r2SCAN+rVV10 shifted to the HSE06 gap gives C4H16Cl6N2Sn (Pnnm) a direct optical absorption onset E_onset at 1 μm⁻¹ of 4.72 eV, a theoretical E_onset − Eg of 0.45 eV, a direct optical absorption onset E_onset at 10 μm⁻¹ of 5.19 eV, an absorption coefficient at 589 nm from direct transitions of 0.00 per μm and a theoretical maximum power conversion efficiency of a 0.5 μm thick solar cell from direct absorption of 0.0 %.